First-principles data

* Rh3Pb2Sb(010) slab [Cmcm]: RPBE ΔE_O (RPBE) 1.10 eV, ΔE_N (RPBE) 1.02 eV, ΔE_N* − ΔE_O* (RPBE) -0.081 eV